r2SCAN gives tetragonal Re<sub>3</sub>Si<sub>5</sub>Sm<sub>2</sub> (P4/mnc, #128) a unit cell volume of 677.6 Å³, a number of atoms in the cell of 40 and a volume per atom of 16.94 Å³.
r2SCAN+rVV10 gives orthorhombic Y<sub>2</sub>S<sub>3</sub> (yttrium sulfide) (Pnma, #62) a unit cell volume of 428.0 Å³ and a number of formula units Z of 4.